Calculated properties

Cs2Ce(AsO4)2 (I41/amd, tetragonal) by r²SCAN => gap to the next-higher conduction band 0.00 eV, hole effective mass m_p* 3.1 m_0, density-of-states mass m_d* for holes 7.5 m_0, effective density of states in the valence band at 300 K 5.2e+20 per cm³, VB1–VB2 splitting 0.00 eV
Dy2B4O9 (P-1, triclinic) by r²SCAN => gap to the next-higher conduction band 0.11 eV, hole effective mass m_p* 6.6 m_0, density-of-states mass m_d* for holes 8.2 m_0, effective density of states in the valence band at 300 K 5.9e+20 per cm³